Simulation summary

CaLaIr₄ (space group F4̄3m)
functional: DFT-r2SCAN
average QTAIM charge of Ca: 1.37 e
average QTAIM charge of La: 1.52 e
average QTAIM charge of Ir: -0.72 e

TaZnAl (space group Amm2)
functional: DFT-r2SCAN
average QTAIM charge of Ta: 0.36 e
average QTAIM charge of Zn: -0.92 e

GeS (space group Fddd)
functional: DFT-r2SCAN
average QTAIM charge of Ge: 0.90 e
average QTAIM charge of S: -0.90 e

FeAuSn2 (space group P-3m1)
functional: DFT-r2SCAN
average QTAIM charge of Fe: 0.18 e
average QTAIM charge of Au: -0.92 e
average QTAIM charge of Sn: 0.37 e